tetragonal ScIrPdGa (space group I-4m2) was studied in DFT (r2SCAN), where its unscreened plasma energy of free electrons equals 5.14 eV, its least unscreened plasma energy over polarisations equals 2.59 eV, its lowest plasmon equals 13.92 eV, its plasmonic quality −ε1/ε2 at 633 nm equals 0.06, its sunlight absorbed by an opaque piece equals 42 % and its daylight through a 10 nm film equals 29 %.
Within DFT (r2SCAN), the (0001) surface of Pd6S (space group P-31c) is found to have an adsorption energy of whole H2O in r2SCAN of -0.45 eV.
monoclinic Sr8Au2Sn (space group C2/m) was studied in DFT (r2SCAN), where its states at the Fermi level per eV per atom of its element (Sr 4d) equals 0.48, its states at the Fermi level per eV per atom of its element (Au 5d) equals 0.027, its states at the Fermi level per eV per atom of its element (Sn 5s) equals 0.010 and its states at the Fermi level per eV per atom of its element (Sn 5p) equals 0.29.
Within hybrid DFT (HSE06), smithsonite (zinc carbonate) is found to have a computed least direct gap of 6.71 eV.
Within BEEF-vdW, PtNi4 (space group Immm) is found to have a density of states within about 0.2 eV of the Fermi level of 1.542 states/eV per atom, a spin polarisation near the Fermi level of -76.00 % and a largest spin moment on one atom of 0.677 μB.
Within DFT (r2SCAN), rhombohedral InTaF6 (space group R-3m) is found to have a computed least direct gap with spin-orbit coupling of 3.98 eV.
Within r2SCAN with HSE06 band edges, a Zn_i center in tetragonal ordered Mg0.75Zn0.25O (space group P4/mmm) (remark: further charges may be stable) is found to have an emission width at 300 K (hole capture at charge +1) of 0.62 eV.
Within PET-OMat-S (machine-learned potential), rhombohedral InAl3P2Sb2 (space group R3m) ((0001) in-plane biaxial strain of +0.5%) is found to have a lowest optical phonon at the zone centre (negative if imaginary) of 40.76 cm⁻¹.
rhombohedral LaHgSbS (space group R-3m) ((0001) in-plane biaxial strain of -1.2%) was studied in DFT (r2SCAN), where its volume equals 29 Å³ per atom.
Within DFT (r2SCAN), orthorhombic Ti2TaW (space group Imma) is found to have a mean Bader charge (Ti) of 0.81 e, a mean Bader charge (Ta) of -0.29 e and a mean Bader charge (W) of -1.33 e.
Within r2SCAN+rVV10, monoclinic ZrTe2Br5 (space group C2/m) is found to have a mean Bader basin volume (Zr) of 12.8 Å³, a mean Bader basin volume (Te) of 35.0 Å³ and a mean Bader basin volume (Br) of 36.5 Å³.
Ca3MgS3O (space group Amm2) was studied in DFT (r2SCAN), where its bulk modulus equals 61 GPa.
tetragonal LiCo2F6 (space group P4_2nm) was studied in r2SCAN+U, where its energy above hull equals 0.0 meV/atom and its density equals 4.07 g/cm³.
La2MgPd3Ge4 (space group P-4m2) was studied in DFT (r2SCAN), where its unscreened plasma energy of free electrons equals 4.48 eV, its least unscreened plasma energy over polarisations equals 3.20 eV, its lowest plasmon equals 13.48 eV, its plasmonic quality −ε1/ε2 at 633 nm equals 0.02, its sunlight absorbed by an opaque piece equals 44 % and its daylight through a 10 nm film equals 33 %.
Within r2SCAN+rVV10, amorphous Y39Hf38La23 oxynitride with 45% N (remark: a learned potential made the glass) is found to have a Cahill-Pohl minimum thermal conductivity at 300 K of 0.77 W/(m K), a Cahill-Pohl minimum thermal conductivity at high temperature of 0.84 W/(m K), a longitudinal speed of sound of 4.68 km/s and a transverse speed of sound of 2.36 km/s.
rhombohedral NiMnS3 (space group R-3) was studied in hybrid DFT (HSE06), where its computed band gap equals 0.3 eV.
orthorhombic TiTaPtAl5 (space group Pmm2) was studied in DFT (PBEsol) (remark: without LO-TO splitting), where its highest zone-center phonon frequency equals 376 cm⁻¹.
Mn2CrTaO6 (space group R3) was studied in r2SCAN+U, where its field gradient Vzz (Cr) equals -0.015 ×10²¹ V/m², its field gradient's asymmetry (Cr) equals 0.00, its quadrupole coupling size (Cr) equals 0.055 MHz, its highest NQR line (Cr) equals 0.028 MHz, its field gradient Vzz (Ta) equals 0.78 ×10²¹ V/m² and its field gradient's asymmetry (Ta) equals 0.00.
hexagonal NaAuTe (space group P6_3/mmc) was studied in r2SCAN+rVV10, where its wavelength (dip in reflectance) equals 720 nm and its reflectance (dip in reflectance) equals 27 %.
rhombohedral AgMgF3 (space group R-3) was studied in r2SCAN shifted to the HSE06 gap, where its refractive index at long wavelengths equals 1.53, its electronic permittivity equals 2.33, its refractive index at 589 nm equals 1.54, its birefringence at long wavelengths equals 0.005, its birefringence at 589 nm equals 0.005 and its Abbe number equals 56.
Within r2SCAN+rVV10, amorphous 62HfO2·38TiO2 (remark: a learned potential made the glass) is found to have a density of 7.414 g/cm³, a Young's modulus of 144.479 GPa, a mean coordination of the cations of 6.103, a mean bond length of 2.051 Å and a formation energy of -3.560 eV/atom.
Within DFT (r2SCAN), rhombohedral Gd3InO6 (space group R-3) is found to have a free path beyond which half of the heat is carried at 300 K by the Boltzmann equation in r2SCAN of 116.0 nm and a share of the heat-carrying phonons' scattering that is by four-phonon collisions at 300 K by the Boltzmann equation in r2SCAN of 2.8 %.
Within PBE0-1/3, monoclinic Rb2TeO2F4 (space group C2/m) is found to have a computed band gap of 6.8 eV.
orthorhombic ZrMoGe (001) (space group Pnma) (d_slab = 12.4 Å) was studied in r2SCAN+SOC, where its work function equals 4.2 eV.
Within r2SCAN+rVV10, NbI4 (space group Cmc21) is found to have a computed band gap of 0.6 eV.
HfPtAuZn (space group F-43m) was studied in DFT (r2SCAN) (remark: metallic, and in good metals electrons carry most of the heat), where its bulk over shear modulus equals 10.8, its longitudinal sound speed equals 3.51 km/s, its transverse sound speed equals 1.01 km/s, its mean sound speed equals 1.15 km/s, its Debye temperature equals 133 K and its minimum lattice thermal conductivity equals 0.47 W/(m K).
tetragonal TiNb5Ir2 (110) (space group P-4m2) (top layer half a plane of TiNb, then 2 Nb) was studied in DFT (r2SCAN), where its work function equals 3.9 eV.
Within r2SCAN+rVV10, P-3m1 SrMg2Bi2(10-11) on R-3m B(10-11) is found to have a shortest distance across of 2.16 Å.
Within DFT (r2SCAN), MoNi14Cu (space group P4/mmm) is found to have a net magnetic moment of 0.5 μB per atom.
A N_O center in orthorhombic RbNa2BO3 (space group Pmmn) (4f site at (0.54, 0.25, 0.66)) was studied in DD-RSH-CAM, where its transition level above valence band (0/-1) equals 5.34 eV and its transition level below conduction band (0/-1) equals 2.27 eV.
tetragonal W4Mn (100) (space group I4/m) (d_slab = 3.4 Å) was studied in hybrid DFT (HSE06), where its density of states within about 0.2 eV of the Fermi level equals 0.685 states/eV per atom, its spin polarisation near the Fermi level equals -35.40 % and its largest spin moment on one atom equals 4.129 μB.
Within r2SCAN+rVV10, orthorhombic TaVO4 (011) (space group P2_12_12) is found to have a surface ionization energy of 5.1 eV.